Formula, Symmetry, Theory, Result
tetragonal Ba2ClCrO3, P4/nmm, r2SCAN+U, volume 17.7 Å³/atom
Sr2LaScO5, P21212, DFT (r2SCAN), density 5.23 g/cm³; energy above competing phases 41 meV/atom; cohesive energy 6.27 eV/atom
monoclinic Pb5S2Se4Sn, P2/m, LAK, calculated band gap 0.59 eV
tetragonal intermetallic Cu6Be6Zn, I4/mmm, DFT (r2SCAN), net moment 0.00 μB/atom